Calculated properties

* Mn₂NbSc (space group P4/mmm): DFT-r2SCAN volume of the unit cell (Z = 1) 70.59 Å³
* AuNi₂ (space group I4/mmm): DFT-PBEsol volume of the unit cell (Z = 2) 75.92 Å³
* CaCs₂Cl₄ (space group I4/mmm): r2SCAN0 volume of the unit cell (Z = 2) 499.1 Å³
* In₄N₂PSb (space group P3m1): DFT-r2SCAN volume of the unit cell (Z = 1) 176.4 Å³
* yttrium orthoniobate (YNbO₄) (space group P2/c): MACE-MPA-0 (machine-learned potential) volume of the unit cell (12 atoms) 152.8 Å³, volume per atom 12.73 Å³
* LuAlO3 (space group Imma): DFT-r2SCAN volume of the unit cell (Z = 4) 198.7 Å³
* Al₂RbPS₆ (space group I422): DFT-r2SCAN volume of the unit cell (Z = 4) 1170 Å³
* ordered Ge₀.₃₇₅Sn₀.₅Si₀.₁₂₅ (space group Cm): DFT-PBE volume of the unit cell (16 atoms) 499.5 Å³, volume per atom 31.22 Å³
* ScAl7N8 (space group Cm): PET-OMAD-S (machine-learned potential) volume of the unit cell 348.8 Å³, number of formula units Z 2
* InLaSe₂ (space group Pmn2₁): TM volume of the unit cell 209.4 Å³, number of formula units Z 2
* VCaO₂ (space group Fd-3m): DFT-r2SCAN volume of the unit cell (64 atoms) 734.1 Å³
* AgPdSr (space group Cmcm): DFT-r2SCAN volume of the unit cell 278.3 Å³, number of formula units Z 4, volume per atom 23.19 Å³
* La2Ni4Zn3Ge3 (space group P6/mmm): DFT-PBE volume of the unit cell (Z = 1) 204.8 Å³, volume per atom 17.07 Å³
* Pb₂Pt (space group Pa-3): DFT-PBE volume of the unit cell 322.3 Å³, number of formula units Z 4
* GaNiRuLi (space group F-43m): DFT-PBEsol volume of the unit cell 190.8 Å³, number of formula units Z 4, volume per atom 11.93 Å³
* Nb₃Ba₄KS₁₂ (space group P2₁): r2SCAN+rVV10 volume of the unit cell 1259 Å³, number of formula units Z 2
* RhMgCa₄ (space group C2/c): DFT-r2SCAN volume of the unit cell (24 atoms) 754.1 Å³, volume per atom 31.42 Å³
* MgZn2S3 (space group P-3m1): MACE-MPA-0 (machine-learned potential) volume of the unit cell (6 atoms) 101.4 Å³, volume per atom 16.90 Å³
* V₁₁SnS₁₆ (space group P2/m): DFT-r2SCAN volume of the unit cell 488.6 Å³, number of atoms in the cell 28, volume per atom 17.45 Å³
* VNaN₂ (space group P4₁2₁2): DFT-PBE volume of the unit cell (16 atoms) 225.6 Å³, volume per atom 14.10 Å³
* TaTi₃Si₈ (space group C222): DFT-PBE volume of the unit cell 342.6 Å³, number of formula units Z 2
* L12 hafnium trialuminide (space group Pm-3m): DFT-r2SCAN volume of the unit cell 67.00 Å³, number of atoms in the cell 4
* Ta₂LiNaO₆ (space group R32): DFT-PBEsol volume of the unit cell (hexagonal axes) 338.6 Å³, number of formula units Z 3, volume per atom 11.29 Å³
* zinc iodate (Zn(IO₃)₂) (space group P2₁): r2SCAN+D4 volume of the unit cell (Z = 2) 259.9 Å³
* lutetium scandium oxide (LuScO₃) (space group Pnma): SevenNet-0 (machine-learned potential) volume of the unit cell (20 atoms) 242.1 Å³, volume per atom 12.11 Å³
* Pb₂GeSi₅ (space group Cm): MACE-MPA-0 (machine-learned potential) volume of the unit cell 404.4 Å³, number of formula units Z 2
* Sn2Bi2Te5 (space group Cm): N12 volume of the unit cell (Z = 2) 626.3 Å³
* GaTlF₄ (space group I4/mcm): r2SCAN+rVV10 volume of the unit cell 344.9 Å³, number of formula units Z 4
* GeSi₂ (space group Imm2): DFT (LDA) volume of the unit cell 246.3 Å³, number of atoms in the cell 12
* MoGaYO₆ (space group Pna2₁): DFT-r2SCAN volume of the unit cell (Z = 4) 409.0 Å³
* Ge₂As₂O₇ (space group C2/c): DFT-HSE06 volume of the unit cell (44 atoms) 909.9 Å³
* ordered Ge₀.₄Si₀.₆ (space group R-3m): DFT-PBE volume of the unit cell (hexagonal axes) 652.1 Å³, number of atoms in the cell 30, volume per atom 21.74 Å³